Q: What does r²SCAN give for VAlB$_4$ (P6/mmm) (remark: The state that began with all its spins parallel has lost its moments, and lies 20 meV per spin above this order in r2SCAN, which is far less than parallel spins do in the model. So its spins don't follow the model, and none of these values can be relied on)?
A: The Θ$_{CW}$ is -431 K and the bandwidth of spin-wave excitations is 386 meV.

Q: What does r²SCAN give for Ca2MnO4 (I4/mmm)?
A: The Θ$_{CW}$ is -368 K.

Q: What does r2SCAN+U give for Na$_2$CoSi$_4$O$_{10}$ (P-1)?
A: The Θ$_{CW}$ is 4.8 K.

Task: estimate the r2SCAN+U result for KFe(CO3)(PO4) (P21).
Answer: Θ$_{CW}$ -71 K

Q: What does r2SCAN+U+rVV10 give for CsRbFe2I8 (C2/m)?
A: The Θ$_{CW}$ is -107 K.

Q: What does r²SCAN give for Na3MnRh3S8 (R-3m)?
A: The Θ$_{CW}$ is -73 K.

Q: What does r2SCAN+U give for NiSeO2 (P1)?
A: The Θ$_{CW}$ is -249 K.

Q: What does r2SCAN+U give for Ba$_2$MnPdO$_6$ (R-3m)?
A: The Θ$_{CW}$ is -17 K.

Task: estimate the r2SCAN+U result for Ca2CoHfO6 (P21/c) (remark: Some of its fitted couplings may be false, so none of these values can be relied on).
Answer: Θ$_{CW}$ -3.7 K

Task: estimate the r²SCAN result for Cs$_2$MnSe$_2$ (Ibam).
Answer: Θ$_{CW}$ -533 K

Task: estimate the r²SCAN result for La2Fe3CoSi4 (P-4m2).
Answer: Θ$_{CW}$ -617 K

Q: What does r2SCAN+U+rVV10 give for In$_2$CrF$_5$ (C2/m)?
A: The Θ$_{CW}$ is -65 K.

Q: What does r2SCAN+U give for Tl$_2$VF$_5$ (C2/c)?
A: The Θ$_{CW}$ is -14 K.

Q: What does r2SCAN+U give for Mn$_6$O$_7$F$_5$ (P1)?
A: The Θ$_{CW}$ is 25 K.

Task: estimate the r2SCAN+rVV10 result for C$_{22}$H$_{34}$N$_2$Ni$_2$O$_{20}$ (P-1).
Answer: Θ$_{CW}$ -0.58 K

Q: What does r²SCAN give for Ba$_5$Fe$_4$S$_{11}$ (Pmn2$_1$)?
A: The Θ$_{CW}$ is -1020 K.

Q: What does r2SCAN+U+rVV10 give for NaCo₂(SO₃)₂(OH)·H₂O (P1̄)?
A: The Θ$_{CW}$ is -34 K.

Q: What does r²SCAN give for Nb$_2$CoPt (P4/mmm)?
A: The Θ$_{CW}$ is -172 K.

Q: What does r²SCAN give for V$_4$Cr$_2$Ga (R-3m) (remark: The state that began with all its spins parallel has lost its moments, and lies 31 meV per spin above this order in r2SCAN, which is far less than parallel spins do in the model. So its spins don't follow the model, and none of these values can be relied on)?
A: The Θ$_{CW}$ is -2900 K.

Task: estimate the r²SCAN result for Ti2AuIn (P4/mmm).
Answer: Θ$_{CW}$ 388 K

Task: estimate the r2SCAN+U result for YCu3(OH)6Cl3 (P-3m1).
Answer: Θ$_{CW}$ -39 K

Q: What does r²SCAN give for Hf3FeRu2 (P4/mmm)?
A: The Θ$_{CW}$ is 433 K.

Task: estimate the r²SCAN result for ZnMnPa2O8 (C2).
Answer: Θ$_{CW}$ -7.5 K

Task: estimate the r²SCAN result for BaLuFe₄O₇ (P2₁).
Answer: Θ$_{CW}$ -338 K